With DFT-r2SCAN, we obtain for the (10-14) face of calcite-type AlBO3 a surface semilocal ionisation energy of 8.34 eV and a surface semilocal electron affinity of 1.49 eV.